We ran r²SCAN+rVV10 with HSE06 band edges on N replacing Te in BeZn3Te4 [I-42m] (in the growth that favours it most) and found that its formation energy in the 0 charge state with the Fermi level at the valence band maximum is 3.97 eV and its formation energy in the -1 charge state with the Fermi level at the valence band maximum is 4.04 eV.